Calculated properties

Within SevenNet-0 (machine-learned potential), post-aragonite SrCO3 is found to have a conventional cell volume (Z = 2) of 122.3 Å³.